Calculated properties

| Compound | Symmetry | Method | Volume of the conventional unit cell [Å³] | Number of atoms in the cell |
|---|---|---|---|---|
| BaGa₂As₂ | P2/m, #10 | DFT (r2SCAN) | 520.6 | 20 |